Calculated properties

| crystal | space group | case | theory | remark | result | experimental value |
|---|---|---|---|---|---|---|
| In₂(BF₄)F | #8 | - | HSE | - | calculated smallest direct gap 1.50 eV; bandgap calculated with spin–orbit coupling (SOC) 1.52 eV | - |
| C6H6BBrO2 | P-1 | - | HSE | - | calculated smallest direct gap 4.57 eV; bandgap calculated with spin–orbit coupling (SOC) 4.53 eV | - |
| ScMoO₄Br | #12 | - | r²SCAN | - | calculated smallest direct gap 2.82 eV | - |
| La₂HfN₂Se₂ | #139 | - | HSE | - | calculated smallest direct gap 1.75 eV; bandgap calculated with spin–orbit coupling (SOC) 1.59 eV; calculated minimum vertical band gap in the presence of SOC 1.59 eV | - |
| Bi4Ge3O12 | I-43d | - | GW (G0W0@r2SCAN) | - | calculated smallest direct gap 5.67 eV; spectral weight of the quasiparticle peak at the VBM 0.78; quasiparticle residue at the bottom of the conduction band 0.83; bandgap calculated with spin–orbit coupling (SOC) 5.17 eV; calculated minimum vertical band gap in the presence of SOC 5.22 eV | band gap = 4.1 eV (eulytite, 298 K, approximate value), band gap = 4.1 eV (eulytite, 298 K, approximate) |
| Ag₂ScTi₂S₆ | #162 | - | HSE | - | calculated smallest direct gap 0.50 eV | - |
| Pr₃WO₆(BO₃) | #173 | - | HSE | 4f levels left out | calculated smallest direct gap 4.91 eV; bandgap calculated with spin–orbit coupling (SOC) 4.82 eV; calculated minimum vertical band gap in the presence of SOC 4.84 eV | - |
| Rb₃Y₂InO₆ | #12 | - | HSE | - | calculated smallest direct gap 4.67 eV; bandgap calculated with spin–orbit coupling (SOC) 4.56 eV | - |
| CuCdAlTe3 | Cm | - | HSE | - | calculated smallest direct gap 1.52 eV; bandgap calculated with spin–orbit coupling (SOC) 1.36 eV; calculated minimum vertical band gap in the presence of SOC 1.36 eV | - |
| KAg₃Te₂ | #12 | - | r2SCAN+rVV10 | - | calculated smallest direct gap 0.62 eV; bandgap calculated with spin–orbit coupling (SOC) 0.46 eV | - |
| C9H13Ga | P-1 | - | HSE | - | calculated smallest direct gap 4.45 eV; bandgap calculated with spin–orbit coupling (SOC) 4.45 eV | - |
| leiteite zinc metaarsenite | - | - | GW (G0W0@r2SCAN) | - | calculated smallest direct gap 5.93 eV; spectral weight of the quasiparticle peak at the VBM 0.78; quasiparticle residue at the bottom of the conduction band 0.82; bandgap calculated with spin–orbit coupling (SOC) 5.78 eV; calculated minimum vertical band gap in the presence of SOC 5.92 eV | - |
| Tl₃AgI₅ | #190 | - | HSE | - | calculated smallest direct gap 1.64 eV; bandgap calculated with spin–orbit coupling (SOC) 1.41 eV; calculated minimum vertical band gap in the presence of SOC 1.49 eV | - |
| zinc ferrite | #156 | - | HSE | - | calculated smallest direct gap 2.74 eV | ZnFe2O4 (spinel, Fd-3m): smallest direct gap = 2.33 eV (ceramic, optical, partially inverted spinel, diffuse reflectance) |
| Na₂BaMnF₆ | #146 | - | HSE | - | calculated smallest direct gap 5.23 eV | - |
| C₃H₅CuN₄S | #14 | - | HSE | - | calculated smallest direct gap 3.79 eV; bandgap calculated with spin–orbit coupling (SOC) 3.78 eV | - |
| Li₂PdO₂ | #71 | - | HSE | - | calculated smallest direct gap 3.73 eV; bandgap calculated with spin–orbit coupling (SOC) 3.20 eV | - |
| CsRbGeCl₄ | #107 | - | r2SCAN+rVV10 | - | calculated smallest direct gap 1.67 eV | - |
| BaTe₄O₉ | #15 | - | HSE | - | calculated smallest direct gap 4.42 eV; bandgap calculated with spin–orbit coupling (SOC) 4.23 eV | - |
| LaInMo₂O₈ | #164 | - | HSE | - | calculated smallest direct gap 4.06 eV; bandgap calculated with spin–orbit coupling (SOC) 4.04 eV | - |
| Rb₂PbNiCl₆ | #225 | - | HSE | - | calculated smallest direct gap 3.43 eV; bandgap calculated with spin–orbit coupling (SOC) 3.19 eV | - |
| C₂H₃CuN₄ | #14 | - | HSE | - | calculated smallest direct gap 3.88 eV; bandgap calculated with spin–orbit coupling (SOC) 3.82 eV | - |
| LiSrBi | #62 | - | HSE | - | calculated smallest direct gap 1.05 eV; bandgap calculated with spin–orbit coupling (SOC) 0.48 eV; calculated minimum vertical band gap in the presence of SOC 0.49 eV | - |
| Pb₃BiV₃O₁₂ | #9 | r²SCAN-relaxed geometry | CAM-B3LYP | - | calculated smallest direct gap 6.78 eV | - |